First-principles data

Q: What does r²SCAN give for RaZr(AsO₄)₂ (C2/m)?
A: The m*h,b is 2.2 m_0, the effective mass of holes at an angle of 17° to [101̄] is 3.0 m_0 and the effective mass of holes at an angle of 13° to [101] is 37 m_0.

Q: What does r2SCAN+U give for Cu₂CoFe₃(PO₄)₆ (R3)?
A: The effective mass of holes in the a–b plane is 2.1 m_0 and the effective hole mass along the crystallographic c axis is 19 m_0.

Q: What does r2SCAN+rVV10 give for C9H10N2OS (P21)?
A: The effective mass of holes at an angle of 14° to [101̄] is 4.1 m_0, the effective mass of holes at an angle of 22° to [101] is 5.2 m_0 and the m*h,b is 21 m_0.

Q: What does r²SCAN give for Na3ScAl2Se6 (C2/m)?
A: The m*h,b is 0.70 m_0, the mh* (∥ a) is 0.72 m_0 and the out-of-plane hole effective mass (⊥ ab) is 8.0 m_0.

Task: estimate the r²SCAN result for K₂MnRh₂S₆ (C2/m).
Answer: hole effective mass at 4° from the a axis 0.97 m_0, m*h,b 1.2 m_0 and effective mass of holes at 4° to the ab-plane normal 4.4 m_0

Task: estimate the r²SCAN result for Gd₃AuO₆ (P1̄).
Answer: effective mass of holes at 3° to the ab-plane normal 1.8 m_0, m*h,b 2.2 m_0 and hole effective mass at 3° from the a axis 5.8 m_0

Q: What does r²SCAN give for Ba₅Gd₈Zn₄O₂₁ (I4/m)?
A: The effective mass of holes in the a–b plane is 3.0 m_0 and the effective hole mass along the crystallographic c axis is 0.60 m_0.

Task: estimate the r2SCAN+U result for LiMn(CO₃)(SO₄) (P2₁).
Answer: m*h,b 2.2 m_0 and mh* (∥ a) 17 m_0